Formula	Space group	Method	Result
Br2 Cl4 Nb1 V1	C2, monoclinic	r²SCAN+U+rVV10	volume of the conventional unit cell (Z = 2) 405.8 Å³
Cu1 Ga2 Hf2 Ni3	P3m1, trigonal	r2SCAN	volume of the conventional unit cell (Z = 1) 114.6 Å³; volume per atom 14.32 Å³
potassium metaphosphate (KPO3)	Cmc21, orthorhombic	PBE	volume of the conventional unit cell 344.0 Å³; number of atoms in the cell 20
chalcopyrite silver aluminum sulfide	I-42d, tetragonal	r²SCANh	volume of the conventional unit cell 339.5 Å³; number of formula units Z 4
F1 Np1 O3	Immm, orthorhombic	r2SCAN	volume of the conventional unit cell 154.1 Å³; number of formula units Z 2
Sr5LaAlHf3Ge2O18	P3	r2SCAN	volume of the conventional unit cell 368.4 Å³; number of atoms in the cell 30
Ga1 Mg1 Pt2	P63/mmc, hexagonal	PET-OMat-S (machine-learned potential)	volume of the conventional unit cell 137.1 Å³; number of atoms in the cell 8; volume per atom 17.14 Å³
Al1 Hf1 Pd1	F-43m, cubic	PBEsol	volume of the conventional unit cell (12 atoms) 231.5 Å³
Ca3 Mn8 Na1 O16	Pm, monoclinic	r²SCAN+U	volume of the conventional unit cell (28 atoms) 299.0 Å³
Fe1 Pd1 Sb6	Pn-3, cubic	r2SCAN	volume of the conventional unit cell 788.8 Å³; number of atoms in the cell 32
Hg4SeF2	Fmm2	r²SCAN+D4	volume of the conventional unit cell 611.2 Å³; number of atoms in the cell 28
Pb1 Se1 Te3 Zn3	Pmm2, orthorhombic	PET-MAD-S 1.6 (machine-learned potential)	volume of the conventional unit cell 248.5 Å³; number of formula units Z 1
NiPd3Si8	Pm-3m	OFR2	volume of the conventional unit cell (Z = 1) 182.3 Å³; volume per atom 15.20 Å³
Al2 Ge1 Mg1 N4	I-42m, tetragonal	r2SCAN	volume of the conventional unit cell 176.6 Å³; number of atoms in the cell 16
Ca1 La4 Y1	P4/mmm, tetragonal	PBEsol	volume of the conventional unit cell 207.6 Å³; number of atoms in the cell 6
Al1 As2 K2 Na1	Ibam, orthorhombic	r2SCAN	volume of the conventional unit cell 650.9 Å³; number of atoms in the cell 24
Ca1 Pd2 Si2	I4/mmm, tetragonal	r2SCAN	volume of the conventional unit cell 173.6 Å³; number of atoms in the cell 10; volume per atom 17.36 Å³
Mo1 Ni2 Pt1	I-4m2, tetragonal	AM05	volume of the conventional unit cell (8 atoms) 100.8 Å³; volume per atom 12.59 Å³
Ho1 K2 Se4 Y1	P2/m, monoclinic	r²SCAN+rVV10	volume of the conventional unit cell (8 atoms) 226.6 Å³
CuInSe2	P63/mmc	PBEsol+U	volume of the conventional unit cell 209.9 Å³; number of atoms in the cell 8
TlTe	R3m	r²SCAN+rVV10	volume of the conventional unit cell (hexagonal axes, 12 atoms) 445.7 Å³
C2 Zr3	C2/m, monoclinic	r2SCAN	volume of the conventional unit cell (Z = 4) 314.8 Å³
Bi1 La1 O3	R3c, rhombohedral	PBEsol	volume of the conventional unit cell (hexagonal axes) 499.1 Å³; number of atoms in the cell 30; volume per atom 16.64 Å³
F1 Sb1 Sr2	P4/mmm, tetragonal	PBE	volume of the conventional unit cell (Z = 1) 121.0 Å³
Ag1 F4 Sr1	I4/mcm, tetragonal	r2SCAN	volume of the conventional unit cell 368.9 Å³; number of formula units Z 4
Ga2 Ni1 Sc4 Zn1	R-3m, rhombohedral	r2SCAN	volume of the conventional unit cell (hexagonal axes, 24 atoms) 427.9 Å³
niobium diarsenide (NbAs2)	C2/m, monoclinic	PBEsol	volume of the conventional unit cell (Z = 4) 212.5 Å³; volume per atom 17.71 Å³
zinc-blende aluminum arsenide	-	r²SCAN-L	volume of the conventional unit cell 183.3 Å³; number of atoms in the cell 8; volume per atom 22.91 Å³
Al4 Ni15 Sb1	P4/mmm, tetragonal	r2SCAN	volume of the conventional unit cell 225.6 Å³; number of atoms in the cell 20
Heusler Ni2HfAl	Fm-3m	r2SCAN	volume of the conventional unit cell (Z = 4) 220.6 Å³; volume per atom 13.79 Å³
Pd1 Tm1 Zn1	P-62m, hexagonal	PBE	volume of the conventional unit cell 173.3 Å³; number of formula units Z 3; volume per atom 19.26 Å³
O1 Sc3 Zn1	Pm-3m, cubic	r²SCAN+rVV10	volume of the conventional unit cell 81.38 Å³; number of formula units Z 1